formula	symmetry	method	result
AlGa2AsTeS2	Cm, monoclinic	PBEsol	conventional cell volume 333.2 Å³; number of atoms in the cell 14; volume per atom 23.80 Å³
GaIn4BAs6	Cm, monoclinic	LDA	conventional cell volume (Z = 2) 575.8 Å³
VCsH2Cl8	C2/m, monoclinic	r²SCAN+rVV10	conventional cell volume 606.0 Å³; number of atoms in the cell 24
WVBa2O6	Fm-3m, cubic	r²SCAN+U	conventional cell volume (40 atoms) 534.0 Å³
CsSnAs	P63mc	r²SCAN+rVV10	conventional cell volume (Z = 2) 211.6 Å³
CdPd2Zr	Fm-3m, cubic	r²SCAN	conventional cell volume 281.4 Å³; number of formula units Z 4
AlGaZn4	P-6m2, hexagonal	r²SCAN	conventional cell volume 93.12 Å³; number of formula units Z 1
HfTa3O8	I4/mmm	PBEsol	conventional cell volume (Z = 2) 245.8 Å³
Sn3Pd6SrBa2	C2/m, monoclinic	HSE06	conventional cell volume (Z = 2) 609.8 Å³; volume per atom 25.41 Å³
Cs4ZnSb2	R-3m	r²SCAN	conventional cell volume (hexagonal axes) 1123 Å³; number of atoms in the cell 21
ZnNiCoZr	F-43m, cubic	r²SCAN+rVV10	conventional cell volume 215.8 Å³; number of formula units Z 4
MoZrC	P31m, trigonal	r²SCAN	conventional cell volume (9 atoms) 129.2 Å³
Be2W2Si	I4/mmm, tetragonal	r²SCAN	conventional cell volume (10 atoms) 126.8 Å³
NiRuGe	P63/mmc, hexagonal	PBE	conventional cell volume 80.37 Å³; number of formula units Z 2
BAl6P6As	R3m, rhombohedral	r²SCAN	conventional cell volume (hexagonal axes) 826.5 Å³; number of atoms in the cell 42; volume per atom 19.68 Å³
In7CsS9	Pmmn, orthorhombic	r²SCAN+rVV10	conventional cell volume 874.5 Å³; number of formula units Z 2
sodium bismuth titanate	Imm2, orthorhombic	vdW-DF3-opt1	conventional cell volume 228.9 Å³; number of formula units Z 2
Au3Pd2Cu2Al2	P3m1	PBEsol	conventional cell volume (Z = 1) 133.4 Å³; volume per atom 14.83 Å³
MoNb3C2N2	P3m1, trigonal	WC	conventional cell volume (8 atoms) 83.83 Å³; volume per atom 10.48 Å³
CuYPbSe3	Cmcm, orthorhombic	r²SCAN	conventional cell volume 583.0 Å³; number of formula units Z 4
CuRhMo	Imm2, orthorhombic	HSE06	conventional cell volume 80.81 Å³; number of atoms in the cell 6
La3Pd6Ga2	Im-3m	r²SCAN	conventional cell volume 892.8 Å³; number of formula units Z 4
Si2N2O	Cmc21	MACE-MPA-0 (machine-learned potential)	conventional cell volume 244.0 Å³; number of formula units Z 4
YScO3	Pnma	HSE06	conventional cell volume 243.8 Å³; number of formula units Z 4